Simulation summary

CuMnNpS4 (space group Imma) / r2SCAN meta-GGA / Cu–S nearest-neighbor distance 2.33 angstrom / Mn–S nearest-neighbor distance 2.43 angstrom / Np–S nearest-neighbor distance 2.63 angstrom